{"compound": "Pd4Ni2CoSb", "space_group": "No. 123", "method": "PBEsol", "unit-cell volume (8 atoms) [Å³]": 109.9}
{"compound": "Pb2HgHf6", "space_group": "No. 189", "method": "PBEsol", "unit cell volume (9 atoms) [Å³]": 197.4, "volume per atom [Å³]": 21.93}
{"compound": "PbCdO2", "space_group": "No. 11", "method": "PBE+D3(BJ)", "cell volume [Å³]": 152.6, "number of formula units Z": 2}
{"compound": "MgSe2", "space_group": "No. 140", "method": "HSE06", "cell volume [Å³]": 248.7, "number of atoms in the cell": 12}